Computed values

WC run on Ta2Nb [I4/mmm] finished: cell volume (6 atoms) = 106.2 Å³
DFT (r2SCAN) run on Sr2CaGa2As4 [C2/m] finished: cell volume = 456.2 Å³, number of atoms in the cell = 18
rev-vdW-DF2 run on tin antimonide (SnSb2) [R-3m] finished: cell volume (hexagonal axes) = 540.0 Å³, number of formula units Z = 6
DFT-LDA run on barium strontium arsenide (Ba2SrAs2) [P-3m1] finished: cell volume = 168.9 Å³, number of atoms in the cell = 5
revTPSS run on AuSiP2 [P-4m2] finished: cell volume (4 atoms) = 77.11 Å³
LAK run on CrCo3 [Pm-3m] finished: cell volume (4 atoms) = 42.60 Å³
DFT-LDA run on hafnium chloride (HfCl4) [P2/c] finished: cell volume (10 atoms) = 246.6 Å³
DFT (PBE) run on copper indium oxide (CuInO2) [P4mm] finished: cell volume = 52.75 Å³, number of formula units Z = 1, volume per atom = 13.19 Å³
DFT (r2SCAN) run on intermetallic Ru4Co3Ir5 [C2] finished: cell volume = 316.8 Å³, number of formula units Z = 2
HSE06+D3 run on Zr2S3Se [Pmn21] finished: cell volume (12 atoms) = 291.4 Å³
SCAN+rVV10 run on ZrTa6Nb2 [P-3m1] finished: cell volume (Z = 1) = 161.9 Å³
PBEsol+D3 run on Ge2N2O [Imm2] finished: cell volume (10 atoms) = 133.2 Å³
r2SCAN+rVV10 run on LuWSe2Br3 [P3] finished: cell volume (Z = 4) = 771.7 Å³
DFT-LDA run on intermetallic ZrTiZnGa [I-4m2] finished: cell volume (Z = 2) = 127.2 Å³, volume per atom = 15.90 Å³
DFT (PBEsol) run on barium calcium bismuth oxide (Ba2Ca3Bi2O2) [P-4m2] finished: cell volume (Z = 1) = 250.1 Å³
vdW-DF-C09 run on rubidium thallium sulfide (RbTlS) [R3m] finished: cell volume (hexagonal axes, Z = 3) = 299.9 Å³
B1WC run on Cs2NaCrF6 [Fm-3m] finished: cell volume = 642.9 Å³, number of atoms in the cell = 40, volume per atom = 16.07 Å³
Tersoff (force field) run on GeSi9 [Cm] finished: cell volume = 405.4 Å³, number of atoms in the cell = 20
PBE+D3(BJ) run on CdCuO2 [P21/m] finished: cell volume (Z = 2) = 102.5 Å³
PET-OMat-S (machine-learned potential) run on intermetallic CoRhNi4Al8 [P2/m] finished: cell volume = 188.5 Å³, number of formula units Z = 1, volume per atom = 13.46 Å³
r2SCAN+D3(BJ) run on intermetallic TiPd3Zn2 [P4/mmm] finished: cell volume (6 atoms) = 84.87 Å³
rev-vdW-DF2 run on lead cadmium bromide (Pb2CdBr6) [P-31m] finished: cell volume = 302.0 Å³, number of formula units Z = 1
DFT (r2SCAN) run on intermetallic TiIrRhIn [I-4m2] finished: cell volume (8 atoms) = 124.7 Å³
DFT (r2SCAN) run on SrCaZn2 [P4/mmm] finished: cell volume = 107.4 Å³, number of atoms in the cell = 4